compound, space group, functional, average Bader charge of Pd [e], average Bader charge of Ga [e], average Bader charge of Sn [e]
Pd3GaSn2 intermetallic, No. 63, r²SCAN, -0.60, 0.56, 0.63